Calculated properties

Ni<sub>3</sub>Cr<sub>2</sub>O<sub>8</sub> (space group C222<sub>1</sub>, no. 20) (temperature: 300 K) was studied in r2SCAN+U, where its lattice thermal conductivity equals 10 W/(m K), its isotopically pure lattice thermal conductivity equals 10 W/(m K), its lattice thermal conductivity in 100 nm grains equals 5.8 W/(m K), its lattice thermal diffusivity equals 3.4 mm²/s, its isochoric heat capacity equals 2.97 MJ/(m³ K) and its heat capacity weighted anharmonic linewidth percent of frequency equals 1.6.
Within r2SCAN+rVV10, Ca<sub>3</sub>EuBr<sub>8</sub> (space group R-3m, no. 166) (temperature: 300 K) is found to have a lattice thermal conductivity (a) of 2.0 W/(m K) and a lattice thermal conductivity (b) of 2.0 W/(m K).
Within r²SCAN, CaBO2(OH) (space group P21/c) (at 300 K) is found to have a lattice thermal conductivity (a) of 5.7 W/(m K), a lattice thermal conductivity (b) of 5.1 W/(m K) and a lattice thermal conductivity (c) of 4.8 W/(m K).
Within r²SCAN, Sr<sub>2</sub>HoSbO<sub>6</sub> (space group P2<sub>1</sub>/c, no. 14) (temperature: 600 K) is found to have a lattice thermal conductivity of 2.0 W/(m K), an isotopically pure lattice thermal conductivity of 2.0 W/(m K), a lattice thermal conductivity in 100 nm grains of 1.7 W/(m K), a lattice thermal diffusivity of 0.70 mm²/s, an isochoric heat capacity of 2.79 MJ/(m³ K) and a heat capacity weighted anharmonic linewidth percent of frequency of 5.7.
RbLiS (space group P4/nmm, no. 129) (temperature: 300 K) was studied in r²SCAN, where its lattice thermal conductivity equals 2.5 W/(m K), its isotopically pure lattice thermal conductivity equals 2.5 W/(m K), its lattice thermal conductivity in 100 nm grains equals 1.7 W/(m K), its lattice thermal diffusivity equals 1.5 mm²/s, its isochoric heat capacity equals 1.61 MJ/(m³ K) and its heat capacity weighted anharmonic linewidth percent of frequency equals 4.5.
Within r2SCAN+U, MgNiSi<sub>2</sub>O<sub>6</sub> (space group C2/c, no. 15) (temperature: 300 K) is found to have a lattice thermal conductivity (a) of 10 W/(m K), a lattice thermal conductivity (b) of 10 W/(m K) and a lattice thermal conductivity (c) of 16 W/(m K).
Within r²SCAN, Sr<sub>2</sub>Pt<sub>3</sub>O<sub>8</sub> (space group R-3m, no. 166) (temperature: 600 K) is found to have a lattice thermal conductivity (a) of 11 W/(m K), a lattice thermal conductivity (b) of 11 W/(m K) and a lattice thermal conductivity (c) of 6.3 W/(m K).
PrP<sub>5</sub> (space group P2<sub>1</sub>/m, no. 11) (temperature: 600 K) was studied in r²SCAN, where its lattice thermal conductivity equals 3.0 W/(m K), its isotopically pure lattice thermal conductivity equals 3.0 W/(m K), its lattice thermal conductivity in 100 nm grains equals 2.1 W/(m K), its lattice thermal diffusivity equals 1.6 mm²/s, its isochoric heat capacity equals 1.81 MJ/(m³ K) and its heat capacity weighted anharmonic linewidth percent of frequency equals 2.4.
BaZn(SeO3)2 (space group P21/c) (at 300 K) was studied in r²SCAN, where its lattice thermal conductivity (a) equals 0.82 W/(m K), its lattice thermal conductivity (b) equals 0.50 W/(m K) and its lattice thermal conductivity (c) equals 0.76 W/(m K).
Within r²SCAN, Sr<sub>2</sub>Re<sub>6</sub>S<sub>11</sub> (space group R-3c, no. 167) (temperature: 600 K) is found to have a lattice thermal conductivity of 0.96 W/(m K), an isotopically pure lattice thermal conductivity of 0.97 W/(m K), a lattice thermal conductivity in 100 nm grains of 0.77 W/(m K), a lattice thermal diffusivity of 0.48 mm²/s, an isochoric heat capacity of 2.00 MJ/(m³ K) and a heat capacity weighted anharmonic linewidth percent of frequency of 2.5.
Cs<sub>2</sub>Mo<sub>3</sub>O<sub>9</sub>(SeO<sub>3</sub>) (space group P6<sub>3</sub>, no. 173) (temperature: 600 K) was studied in r²SCAN, where its lattice thermal conductivity equals 0.83 W/(m K), its isotopically pure lattice thermal conductivity equals 0.84 W/(m K), its lattice thermal conductivity in 100 nm grains equals 0.81 W/(m K), its lattice thermal diffusivity equals 0.35 mm²/s, its isochoric heat capacity equals 2.34 MJ/(m³ K) and its heat capacity weighted anharmonic linewidth percent of frequency equals 5.8.
Within r²SCAN, Pr2O2S (space group P-3m1) (at 300 K) is found to have a lattice thermal conductivity (a) of 16 W/(m K), a lattice thermal conductivity (b) of 16 W/(m K) and a lattice thermal conductivity (c) of 11 W/(m K).
Within r2SCAN+U, ZnNiGaO<sub>4</sub> (space group C2/c, no. 15) (temperature: 600 K) is found to have a lattice thermal conductivity (a) of 11 W/(m K), a lattice thermal conductivity (b) of 10 W/(m K) and a lattice thermal conductivity (c) of 11 W/(m K).
SrGaH<sub>5</sub> (space group Pnma, no. 62) (temperature: 300 K) was studied in r²SCAN, where its lattice thermal conductivity (a) equals 1.5 W/(m K).
Within r2SCAN+rVV10, IO<sub>2</sub>F (space group P2<sub>1</sub>2<sub>1</sub>2<sub>1</sub>, no. 19) (temperature: 300 K) is found to have a lattice thermal conductivity (a) of 1.5 W/(m K), a lattice thermal conductivity (b) of 2.3 W/(m K) and a lattice thermal conductivity (c) of 2.1 W/(m K).
Within r²SCAN, Sr<sub>2</sub>ZnO<sub>3</sub> (space group C2/c, no. 15) (temperature: 300 K) is found to have a lattice thermal conductivity of 2.0 W/(m K), an isotopically pure lattice thermal conductivity of 2.0 W/(m K), a lattice thermal conductivity in 100 nm grains of 1.7 W/(m K), a lattice thermal diffusivity of 0.86 mm²/s, an isochoric heat capacity of 2.37 MJ/(m³ K) and a heat capacity weighted anharmonic linewidth percent of frequency of 4.3.